Cu5O2(PO4)2 [P-1] was studied in DFT-r2SCAN, where its bulk-to-shear modulus ratio equals 1.83, its compressional wave velocity equals 5.33 km/s, its transverse elastic wave velocity vt equals 2.99 km/s, its Debye-averaged speed of sound equals 3.33 km/s, its TD equals 441 K and its κ_min equals 1.2 W/(m K).

Within r²SCAN+rVV10, Ba3Te2F2 [C2/m] is found to have a bulk-to-shear modulus ratio of 2.28, a compressional wave velocity of 3.40 km/s, a transverse elastic wave velocity vt of 1.79 km/s, a Debye-averaged speed of sound of 2.00 km/s, a TD of 189 K and a κ_min of 0.39 W/(m K).

Within r²SCAN+rVV10, C12H16F4O4 [P-1] is found to have a bulk-to-shear modulus ratio of 1.65, a compressional wave velocity of 3.92 km/s, a transverse elastic wave velocity vt of 2.27 km/s, a Debye-averaged speed of sound of 2.52 km/s, a TD of 372 K and a κ_min of 1.2 W/(m K).

KSnAsS5 [Pbam] was studied in r²SCAN+rVV10, where its bulk-to-shear modulus ratio equals 2.45, its compressional wave velocity equals 3.23 km/s, its transverse elastic wave velocity vt equals 1.66 km/s, its Debye-averaged speed of sound equals 1.86 km/s, its TD equals 187 K and its κ_min equals 0.42 W/(m K).

the Y-Au-In compound YAu4In3 [R-3m] was studied in DFT-r2SCAN (remark: metallic, and in good metals electrons carry most of the heat), where its bulk-to-shear modulus ratio equals 7.75, its compressional wave velocity equals 2.76 km/s, its transverse elastic wave velocity vt equals 0.92 km/s, its Debye-averaged speed of sound equals 1.04 km/s, its TD equals 112 K and its κ_min equals 0.33 W/(m K).

Within DFT-r2SCAN, YFe2C2 [Fddd] (remark: metallic, and in good metals electrons carry most of the heat) is found to have a bulk-to-shear modulus ratio of 2.95, a compressional wave velocity of 7.13 km/s, a transverse elastic wave velocity vt of 3.44 km/s, a Debye-averaged speed of sound of 3.87 km/s, a TD of 517 K and a κ_min of 1.6 W/(m K).

Within DFT-r2SCAN, the La-Sc-Al compound La14ScAl [P4/mmm] is found to have a bulk-to-shear modulus ratio of 1.57, a compressional wave velocity of 2.88 km/s, a transverse elastic wave velocity vt of 1.69 km/s, a Debye-averaged speed of sound of 1.87 km/s, a TD of 171 K and a κ_min of 0.33 W/(m K).

Within DFT-r2SCAN, the Mg-Ru-Ga compound Mg3Ru2Ga3 [P-62m] (remark: metallic, and in good metals electrons carry most of the heat) is found to have a bulk-to-shear modulus ratio of 3.10, a compressional wave velocity of 4.95 km/s, a transverse elastic wave velocity vt of 2.35 km/s, a Debye-averaged speed of sound of 2.64 km/s, a TD of 310 K and a κ_min of 0.83 W/(m K).